DFT results

According to HSE06 + spin-orbit coupling, valence-band holes in Ba2CaOSb2Sr (Immm) has a maximum S²σ/τ at 300 K of 4.6 ×10¹⁰ W/(m K² s), a maximum S²σ/τ at 600 K of 10 ×10¹⁰ W/(m K² s) and a maximum S²σ/τ at 900 K of 15 ×10¹⁰ W/(m K² s).

According to r2SCAN + spin-orbit coupling, electron transport in HoNiSb (F-43m) (remark: The undoped crystal's own electrons and holes change the coefficient by 10 μV/K or more up to 10¹⁹ per cm³ at 600 K and up to 10²⁰ at 900 K, and the second set's often at heavier doping and lower temperature too. Those values, of which some even have their sign reversed, hang on the gap, and on giving electrons and holes the same relaxation time. In the DFT code and without spin-orbit coupling, HSE06 gives these bands a gap of 0.44 eV) has a maximum S²σ/τ at 300 K of 23 ×10¹⁰ W/(m K² s), a maximum S²σ/τ at 600 K of 58 ×10¹⁰ W/(m K² s) and a maximum S²σ/τ at 900 K of 97 ×10¹⁰ W/(m K² s).

At the r2SCAN + spin-orbit coupling level, electron transport in alpha-sodium monouranate (remark: The electrons are so heavy that they may hop rather than move in bands, which the calculation assumes) shows a maximum S²σ/τ at 300 K of 11 ×10¹⁰ W/(m K² s), a maximum S²σ/τ at 600 K of 11 ×10¹⁰ W/(m K² s) and a maximum S²σ/τ at 900 K of 9.1 ×10¹⁰ W/(m K² s).

According to r2SCAN + spin-orbit coupling, valence-band holes in HfLa2O5 (Pnma) has a maximum S²σ/τ at 900 K of 11 ×10¹⁰ W/(m K² s).

At the r2SCAN + spin-orbit coupling level, electron transport in InO3Rh perovskite (remark: The undoped crystal's own electrons and holes change the coefficient by 10 μV/K or more up to 10¹⁹ per cm³ at 900 K, and the second set's often at heavier doping and lower temperature too. Those values hang on the gap, and on giving electrons and holes the same relaxation time. r2SCAN usually makes a gap too narrow. HSE06 gives these bands a gap of 2.17 eV) shows a maximum S²σ/τ at 300 K of 22 ×10¹⁰ W/(m K² s), a maximum S²σ/τ at 600 K of 48 ×10¹⁰ W/(m K² s) and a maximum S²σ/τ at 900 K of 68 ×10¹⁰ W/(m K² s).

According to HSE06 + spin-orbit coupling, valence-band holes in Br2Tl (Pnna) has a maximum S²σ/τ at 300 K of 7.4 ×10¹⁰ W/(m K² s), a maximum S²σ/τ at 600 K of 9.9 ×10¹⁰ W/(m K² s) and a maximum S²σ/τ at 900 K of 9.7 ×10¹⁰ W/(m K² s).

According to HSE06 + spin-orbit coupling, electron transport in spinel-type Al2HgSe4 has a maximum PF/τ at 600 K with a Seebeck coefficient of at least 100 μV/K in magnitude of 3.0 ×10¹⁰ W/(m K² s) and a maximum PF/τ at 900 K with a Seebeck coefficient of at least 100 μV/K in magnitude of 6.2 ×10¹⁰ W/(m K² s).

At the HSE06 + spin-orbit coupling level, electron transport in CuPt-type GaInP2 shows a maximum PF/τ at 300 K with a Seebeck coefficient of at least 100 μV/K in magnitude of 1.4 ×10¹⁰ W/(m K² s) and a maximum PF/τ at 600 K with a Seebeck coefficient of at least 100 μV/K in magnitude of 4.4 ×10¹⁰ W/(m K² s).